DFT results

[r2SCAN] MgAlGeN3 (Cc): magnetic moment = 0.00 μB per formula unit
[HSE06] FePdPtAu5 (Pmm2) (remark: not the ground state): magnetic moment per formula unit = 3.78 μB
[r2SCAN] La8Sc8SbAsSe20Br2 (P1): total spin moment per formula unit = 0.00 μB
[r2SCAN] Y2HfO5 (Cmcm): net moment = 0.00 μB/formula unit
[r2SCAN+rVV10] RhO(OH) (Pmn2_1): net magnetic moment = 0.00 μB per formula unit
[PBE] ZnIn2S4 (C2/c): total spin moment = 0.00 μB/formula unit
[r2SCAN] Co2Pt2Ni3 (R-3m) (remark: another spin order may be lower): magnetic moment = 6.85 μB/formula unit
[PBEsol] In2VF6 (C2/m) (remark: another spin order may be lower): total spin moment = 1.01 μB/formula unit
[r2SCAN] Ag3O (P-31m): total magnetic moment = 0.00 μB per formula unit
[r2SCAN+rVV10] K3AuO2 (Ibam): net moment per formula unit = 0.00 μB
[r2SCAN+rVV10] RbBS2 (R-3c): magnetic moment = 0.00 μB per formula unit
[r2SCAN] GdPt2Cd5 (Immm) (remark: the magnetic order is undecided): magnetic moment per formula unit = 0.00 μB
[HSE06] Hg2Mn2STe3 (Pmmm) (remark: another spin order may be lower): magnetic moment per formula unit = 9.87 μB
[vdW-DF3-opt2] Y2GeI2 (R-3m): total spin moment per formula unit = 0.00 μB
[r2SCAN+D4] Bi2TeS2 (R3m): magnetic moment = 0.00 μB/formula unit
[r2SCAN] NiIrGaGe (R3): magnetic moment = 0.00 μB/formula unit